{"formula": "PdSe6Br2", "sg": "P-1", "xc": "HSE06 with spin–orbit coupling", "Seebeck coefficient S of the undoped material in its most conductive direction at 900 K [μV/K]": -706, "Seebeck coefficient S of the undoped material at 900 K along the axis of second-highest conductivity [μV/K]": 103, "intrinsic S at T = 900 K along the principal axis with the smallest σ [μV/K]": 650}
{"formula": "BaCaAs2", "sg": "P-6m2", "xc": "HSE06 with spin–orbit coupling", "thermoelectric power of the undoped crystal parallel to the a axis at 300 K [μV/K]": 68, "thermoelectric power of the undoped crystal parallel to the a axis at 600 K [μV/K]": 64, "thermoelectric power of the undoped crystal parallel to the a axis at 900 K [μV/K]": 64, "Seebeck tensor component Scc at 300 K without doping [μV/K]": -628, "Seebeck tensor component Scc at 600 K without doping [μV/K]": -385, "Seebeck tensor component Scc at 900 K without doping [μV/K]": -308}
{"formula": "NbPtGa", "sg": "F-43m", "xc": "HSE06 with spin–orbit coupling", "S (undoped, 600 K) [μV/K]": -132, "S (undoped, 900 K) [μV/K]": -68}
{"formula": "AuOF", "sg": "R-3", "xc": "r2SCAN with spin–orbit coupling", "remark": "The holes are so heavy that they may hop rather than move in bands, which the calculation assumes", "S (undoped, 900 K) [μV/K]": -844}
{"formula": "NbSe2Cl2", "sg": "P-1", "xc": "HSE06 with spin–orbit coupling", "S (undoped, 900 K) [μV/K]": -314}
{"formula": "Cu2WSe4", "sg": "P-42m", "xc": "r2SCAN with spin–orbit coupling", "remark": "The undoped crystal's own electrons and holes change the coefficient by 10 μV/K or more up to 10¹⁸ per cm³ at 900 K, and the second set's often at heavier doping and lower temperature too. Those values hang on the gap, and on giving electrons and holes the same relaxation time. r2SCAN usually makes a gap too narrow. HSE06 gives these bands a gap of 1.59 eV", "thermoelectric power of the undoped crystal parallel to the a axis at 600 K [μV/K]": 277, "thermoelectric power of the undoped crystal parallel to the a axis at 900 K [μV/K]": 218, "Seebeck tensor component Scc at 600 K without doping [μV/K]": -382, "Seebeck tensor component Scc at 900 K without doping [μV/K]": -280}
{"formula": "SrAg2GeSeS3", "sg": "P1", "xc": "HSE06 with spin–orbit coupling", "S (undoped, 600 K) [μV/K]": -260, "S (undoped, 900 K) [μV/K]": -160}
{"formula": "SrMgSn", "sg": "Pnma", "xc": "r2SCAN with spin–orbit coupling", "remark": "The undoped crystal's own electrons and holes change the coefficient by 10 μV/K or more up to 10¹⁹ per cm³ at 300 K, up to 10²⁰ at 600 K and up to 10²⁰ at 900 K, and the second set's often at heavier doping and lower temperature too. Those values, of which some even have their sign reversed, hang on the overlap, and on giving electrons and holes the same relaxation time. r2SCAN can close a real gap. HSE06 gives these bands no gap", "thermoelectric power of the undoped crystal parallel to the a axis at 300 K [μV/K]": 30, "thermoelectric power of the undoped crystal parallel to the a axis at 600 K [μV/K]": 44, "thermoelectric power of the undoped crystal parallel to the a axis at 900 K [μV/K]": 36, "undoped b-axis Seebeck coefficient at 300 K [μV/K]": -53, "undoped b-axis Seebeck coefficient at 600 K [μV/K]": -99, "undoped b-axis Seebeck coefficient at 900 K [μV/K]": -105}
{"formula": "Ag2InBS4", "sg": "I-4", "xc": "r2SCAN with spin–orbit coupling", "thermoelectric power of the undoped crystal parallel to the a axis at 900 K [μV/K]": -478, "Seebeck tensor component Scc at 900 K without doping [μV/K]": -745}
{"formula": "RbSb2Se4", "sg": "P-1", "xc": "r2SCAN with spin–orbit coupling", "remark": "The undoped crystal's own electrons and holes change the coefficient by 10 μV/K or more up to 10¹⁸ per cm³ at 900 K, and the second set's often at heavier doping and lower temperature too. Those values hang on the gap, and on giving electrons and holes the same relaxation time. r2SCAN usually makes a gap too narrow. HSE06 gives these bands a gap of 1.56 eV", "Seebeck coefficient S of the undoped material in its most conductive direction at 600 K [μV/K]": -326, "Seebeck coefficient S of the undoped material in its most conductive direction at 900 K [μV/K]": -211, "Seebeck coefficient S of the undoped material at 600 K along the axis of second-highest conductivity [μV/K]": 306, "Seebeck coefficient S of the undoped material at 900 K along the axis of second-highest conductivity [μV/K]": 128}
{"formula": "Ca3Cu2Zn2As4", "sg": "P-3m1", "xc": "HSE06 with spin–orbit coupling", "thermoelectric power of the undoped crystal parallel to the a axis at 300 K [μV/K]": 217, "thermoelectric power of the undoped crystal parallel to the a axis at 600 K [μV/K]": 144, "thermoelectric power of the undoped crystal parallel to the a axis at 900 K [μV/K]": 111, "Seebeck tensor component Scc at 600 K without doping [μV/K]": -218, "Seebeck tensor component Scc at 900 K without doping [μV/K]": -302}
{"formula": "alpha-Ta2C", "sg": "P-3m1", "xc": "r2SCAN with spin–orbit coupling", "remark": "The undoped crystal's own electrons and holes change the coefficient by 10 μV/K or more up to 10²¹ per cm³ at 300 K, up to 10²¹ at 600 K and up to 10²¹ at 900 K, and the second set's often at heavier doping and lower temperature too. Those values, of which some even have their sign reversed, hang on the overlap, and on giving electrons and holes the same relaxation time. r2SCAN can close a real gap. HSE06 gives these bands no gap", "thermoelectric power of the undoped crystal parallel to the a axis at 300 K [μV/K]": -27, "thermoelectric power of the undoped crystal parallel to the a axis at 600 K [μV/K]": -51, "thermoelectric power of the undoped crystal parallel to the a axis at 900 K [μV/K]": -67, "Seebeck tensor component Scc at 300 K without doping [μV/K]": -26, "Seebeck tensor component Scc at 600 K without doping [μV/K]": -50, "Seebeck tensor component Scc at 900 K without doping [μV/K]": -67}
{"formula": "chalcopyrite GaAlAs2", "xc": "r2SCAN with spin–orbit coupling", "thermoelectric power of the undoped crystal parallel to the a axis at 900 K [μV/K]": -284, "Seebeck tensor component Scc at 900 K without doping [μV/K]": -234}
{"formula": "Sr2Ag2ZrS5", "sg": "C2/m", "xc": "HSE06 with spin–orbit coupling", "Seebeck coefficient S of the undoped material in its most conductive direction at 600 K [μV/K]": -280, "Seebeck coefficient S of the undoped material in its most conductive direction at 900 K [μV/K]": -303, "Seebeck coefficient S of the undoped material at 600 K along the axis of second-highest conductivity [μV/K]": 353, "Seebeck coefficient S of the undoped material at 900 K along the axis of second-highest conductivity [μV/K]": 222, "intrinsic S at T = 600 K along the principal axis with the smallest σ [μV/K]": 91, "intrinsic S at T = 900 K along the principal axis with the smallest σ [μV/K]": 141}
{"formula": "MoAlB MAB phase", "sg": "Cmcm", "xc": "HSE06 with spin–orbit coupling", "thermoelectric power of the undoped crystal parallel to the a axis at 300 K [μV/K]": -9, "thermoelectric power of the undoped crystal parallel to the a axis at 600 K [μV/K]": -12, "thermoelectric power of the undoped crystal parallel to the a axis at 900 K [μV/K]": -9, "undoped b-axis Seebeck coefficient at 300 K [μV/K]": -35, "undoped b-axis Seebeck coefficient at 600 K [μV/K]": -61, "undoped b-axis Seebeck coefficient at 900 K [μV/K]": -75}
{"formula": "YIn3S6", "sg": "P21/m", "xc": "r2SCAN with spin–orbit coupling", "S (undoped, 900 K) [μV/K]": -559}